First-principles data

Within r2SCAN, ScNb4Mn5 (space group P4/mmm, #123) is found to have a local magnetic moment on Sc of -0.48 μB. Within PBEsol, beta′-MoO3 (space group P21/c) (-2% biaxial strain in the (001) plane) is found to have a maximum distance from Mo to its first-shell neighbors of 2.278 Å and an εzz (z normal to the (001) plane) of 0.446 %. HfMoO4 (space group I4_1/amd, #141) was studied in r²SCAN+U, where its Bader partial charge averaged over Hf sites equals 2.77 e, its Bader partial charge averaged over Mo sites equals 2.38 e and its Bader partial charge averaged over O sites equals -1.29 e. Within r2SCAN, Ni3Pd3Sn2 (space group Pmmm, #47) is found to have an average imaginary part of the interband relative permittivity (800–2500 nm) of 62. Within PET-OMAD-S (machine-learned potential), BaPdZn3 (space group I4mm, #107) is found to have a lowest optical-branch frequency at the BZ center (negative for an imaginary mode) of 62.64 1/cm. Within r2SCAN, Mg3InSn (space group P21/m) is found to have a calculated bandgap energy of 0.0 eV. CsAgTiO3 (space group C2/c, #15) was studied in r2SCAN, where its convex hull distance ΔE_hull equals 44 meV/atom, its atomization energy per atom equals 4.96 eV per atom and its theoretical density equals 4.94 g/cm³. Within r²SCAN+rVV10, YCuSnTe2Se (space group Cmcm, #63) is found to have a m*h,b of 0.60 m_0, a mh* along a of 0.80 m_0 and a hole effective mass along c of 0.87 m_0. Within r2SCAN, La2Ir9Al16 (space group Immm, #71) is found to have an average imaginary part of the interband relative permittivity (800–2500 nm) of 29. Within r²SCAN+rVV10, NaLuP2Se6 (space group P-31c, #163) is found to have a hole effective mass mh* in the (001) plane of 2.8 m_0 and a hole effective mass along c of 2.5 m_0. Within r2SCAN, Sc2ZnSi3 (space group Fmmm, #69) is found to have a mean atomic volume of 17 Å³/atom. Within HSE06, Sr2MgO2Cl2 (space group I4/mmm, #139) is found to have a calculated bandgap energy of 5.3 eV. Within r²SCAN with HSE06 band edges, the point defect Zn_Sn in wurtzite-stannite Cu2ZnSnS4 (in the growth that favours it most) is found to have a formation energy (EF = Eg/2) of 1.41 eV. Within HSE12, Sn7S2Se2Te3 (space group R-3m, #166) (on the lattice of Pb7S2Se2Te3) is found to have a calculated lowest direct bandgap of 0.335 eV. Within PBEsol, RuTlF6 (space group R-3m) is found to have an average electron effective mass of 1.90 m_0. Na2Ca3B5O8(SO4)2(OH)2Cl (space group C2/c) was studied in r2SCAN, where its centroid of the O-projected phonon DOS equals 538 1/cm.